C6H4O4N2·H2O [P-1], F on O's site by the study of a defect in HSE06 (with r2SCAN+rVV10's lattice and size correction) => defect's deepest level by HSE06, from the nearer band edge 1.04 eV, dopant donor level below the conduction-band bottom, by HSE06 1.04 eV